Within PBE, cubic Ti$_{4}$NiPt$_{3}$Si$_{4}$ in P-43m is found to have a volume of the conventional unit cell (Z = 1) of 197.3 Å³ and a volume per atom of 16.44 Å³.
rhombohedral Ca$_{2}$Pd$_{3}$Al in R-3m was studied in PBEsol, where its cell volume V (hexagonal axes) equals 331.4 Å³ and its number of formula units Z equals 3.